First-principles data

Calculations on Na2Nb3F9 in C2/m with r2SCAN meta-GGA yield a distance to the convex hull of 14 meV atom⁻¹, a cohesive energy (E_coh) of 5.06 eV atom⁻¹ and a mass per unit volume of 3.96 g/cm^3.
With r2SCAN+rVV10, we obtain for Cs2CaI3Br in Immm a distance to the convex hull of 19 meV atom⁻¹, a cohesive energy (E_coh) of 3.30 eV atom⁻¹, a mass per unit volume of 3.90 g/cm^3 and a formation energy with SOC of -1.912 eV atom⁻¹.
With r2SCAN+U+rVV10, we obtain for potassium molybdenum bromide (K3Mo2Br9) in P6_3/m a distance to the convex hull of 0.0 meV atom⁻¹ and a mass per unit volume of 3.90 g/cm^3.
With r2SCAN meta-GGA, we obtain for Bi2 I1 O4 Y1 in P4/mmm a distance to the convex hull of 0.0 meV atom⁻¹, a cohesive energy (E_coh) of 4.76 eV atom⁻¹, a mass per unit volume of 7.83 g/cm^3 and a formation energy with SOC of -1.980 eV atom⁻¹.
Calculations on Ba2TlPb in P21/m with r2SCAN meta-GGA yield a distance to the convex hull of 0.0 meV atom⁻¹, a cohesive energy (E_coh) of 2.92 eV atom⁻¹, a mass per unit volume of 6.81 g/cm^3 and a formation energy with SOC of -0.717 eV atom⁻¹.
Calculations on H2 O4 P1 Tl1 in P-1 with r2SCAN meta-GGA yield a distance to the convex hull of 0.0 meV atom⁻¹, a cohesive energy (E_coh) of 4.36 eV atom⁻¹, a mass per unit volume of 4.77 g/cm^3 and a formation energy with SOC of -1.643 eV atom⁻¹. Experiment gives H2 O4 P1 Tl1 (monoclinic, P21/c) a density of 4.726 g/cm³.
Calculations on Br2 Cl2 K6 S1 in C2/m with r2SCAN+rVV10 yield a distance to the convex hull of 64 meV atom⁻¹, a cohesive energy (E_coh) of 3.12 eV atom⁻¹ and a mass per unit volume of 2.06 g/cm^3.
With r2SCAN meta-GGA, we obtain for calcium silver tantalum oxide (Ca2Ag3TaO6) in C2/m a distance to the convex hull of 0.0 meV atom⁻¹, a cohesive energy (E_coh) of 5.30 eV atom⁻¹, a mass per unit volume of 6.16 g/cm^3 and a formation energy with SOC of -2.147 eV atom⁻¹.
Calculations on In2Se5 in C2/c with r2SCAN+rVV10 yield a distance to the convex hull of 21 meV atom⁻¹, a cohesive energy (E_coh) of 3.15 eV atom⁻¹ and a mass per unit volume of 5.35 g/cm^3.
With r2SCAN meta-GGA, we obtain for strontium lanthanum tin oxide (SrLa2SnO6) in R-3 a distance to the convex hull of 71 meV atom⁻¹, a cohesive energy (E_coh) of 6.01 eV atom⁻¹, a mass per unit volume of 6.16 g/cm^3 and a formation energy with SOC of -3.009 eV atom⁻¹.
Calculations on sodium manganese bromide (Na6Mn3Br14) in P3 with r2SCAN+U+rVV10 yield a distance to the convex hull of 75 meV atom⁻¹ and a mass per unit volume of 3.49 g/cm^3.
Calculations on tetragonal SrCuO2 with r2SCAN meta-GGA yield a distance to the convex hull of 9 meV atom⁻¹, a cohesive energy (E_coh) of 4.77 eV atom⁻¹ and a mass per unit volume of 5.78 g/cm^3. Experiment gives SrCuO2 (Cmcm) a density of 5.32 g/cm³ (single crystal, X-ray density).
Calculations on Br6 Pb4 Te1 in Cm with r2SCAN+rVV10 yield a distance to the convex hull of 27 meV atom⁻¹, a cohesive energy (E_coh) of 3.09 eV atom⁻¹, a mass per unit volume of 6.95 g/cm^3 and a formation energy with SOC of -0.833 eV atom⁻¹.
With r2SCAN meta-GGA, we obtain for LiMnSc4S8 in Cm a distance to the convex hull of 81 meV atom⁻¹, a cohesive energy (E_coh) of 5.02 eV atom⁻¹ and a mass per unit volume of 2.78 g/cm^3.
With r2SCAN+rVV10, we obtain for strontium lanthanum uranium sulfide (Sr2LaUS6) in P2_1/c a distance to the convex hull of 41 meV atom⁻¹, a cohesive energy (E_coh) of 5.43 eV atom⁻¹, a mass per unit volume of 4.60 g/cm^3 and a formation energy with SOC of -2.178 eV atom⁻¹.
With r2SCAN+rVV10, we obtain for Se1 Te1 U1 in Pnma a distance to the convex hull of 0.0 meV atom⁻¹, a cohesive energy (E_coh) of 5.04 eV atom⁻¹, a mass per unit volume of 9.36 g/cm^3 and a formation energy with SOC of -1.298 eV atom⁻¹.
With r2SCAN+U+rVV10, we obtain for manganese gallium bromide (MnGa2Br8) in C2/m a distance to the convex hull of 0.0 meV atom⁻¹ and a mass per unit volume of 4.09 g/cm^3.
With r2SCAN+rVV10, we obtain for C6H12N4O6 in P2_1/c a distance to the convex hull of 96 meV atom⁻¹, a cohesive energy (E_coh) of 4.59 eV atom⁻¹ and a mass per unit volume of 1.53 g/cm^3.
Calculations on barium yttrium indium sulfide (Ba3YInS6) in R-3c with r2SCAN+rVV10 yield a distance to the convex hull of 0.0 meV atom⁻¹, a cohesive energy (E_coh) of 5.06 eV atom⁻¹ and a mass per unit volume of 4.61 g/cm^3.
Calculations on thallium yttrium actinium selenide (Tl3YAc2Se6) in C2/m with r2SCAN+rVV10 yield a distance to the convex hull of 31 meV atom⁻¹, a cohesive energy (E_coh) of 4.56 eV atom⁻¹, a mass per unit volume of 7.04 g/cm^3 and a formation energy with SOC of -1.579 eV atom⁻¹.
Calculations on ordered Sr0.5Ca0.5SnS2 in P2/m with r2SCAN+rVV10 yield a distance to the convex hull of 105 meV atom⁻¹, a cohesive energy (E_coh) of 4.33 eV atom⁻¹, a mass per unit volume of 4.09 g/cm^3 and a formation energy with SOC of -1.396 eV atom⁻¹.
Calculations on K2 O1 Se3 U1 in Immm with r2SCAN+rVV10 yield a distance to the convex hull of 89 meV atom⁻¹, a cohesive energy (E_coh) of 4.43 eV atom⁻¹, a mass per unit volume of 4.87 g/cm^3 and a formation energy with SOC of -1.770 eV atom⁻¹.
With r2SCAN+rVV10, we obtain for At1 Gd1 O1 in P4/nmm a distance to the convex hull of 0.0 meV atom⁻¹, a mass per unit volume of 8.37 g/cm^3 and a formation energy with SOC of -2.788 eV atom⁻¹.
Calculations on S1 Se2 Sr6 Te3 in C2/m with r2SCAN+rVV10 yield a distance to the convex hull of 27 meV atom⁻¹, a cohesive energy (E_coh) of 4.51 eV atom⁻¹, a mass per unit volume of 4.61 g/cm^3 and a formation energy with SOC of -2.199 eV atom⁻¹.